PBEsol run on Ir₅CoAl₄ (P4/mmm, No. 123), P = 10 GPa finished: relative volume variation = -3.564 %
HSE06 run on InAl4P5 (R3m), at 4.5 GPa finished: relative volume variation = -4.653 %
HSE06+D3 run on GeBr₄ (germanium(IV) bromide) (I4̄2m, No. 121), P = 3 GPa finished: relative volume variation = -25.67 %
r2SCAN run on AlBN₂ (P4̄m2, No. 115), P = 5 GPa finished: relative volume variation = -1.724 %
HSE06+D3 run on GaBN₂ (P6̄m2, No. 187), P = 1 GPa finished: relative volume variation = -4.785 %
PBEsol run on TiO₂ (titania) (P6₃/mmc, No. 194), P = 6 GPa finished: relative volume variation = -5.451 %
r2SCAN run on AlGaSe₅ (I4̄, No. 82), P = 0.5 GPa finished: relative volume variation = -2.076 %
PBEsol run on ordered Si₀.₅Sn₀.₅ (P6₃mc, No. 186), P = 4 GPa finished: relative volume variation = -5.523 %
r2SCAN run on CoAuCuBi₃ (P3̄m1, No. 164), P = 6 GPa finished: relative volume variation = -5.711 %
PBEsol run on AlB₂P₃ (P3m1, No. 156), P = 7.5 GPa finished: relative volume variation = -5.829 %